Crystal & Symmetry & Theory & Density [g/cm³] & Energy above competing phases [meV/atom] & Cohesive energy [eV/atom] & States at Fermi level [per eV per atom] \\
\hline
Pd5Tl3Se2 & I4/mmm & r2SCAN+rVV10 & 10.65 & 13 & 3.82 & 0.26 \\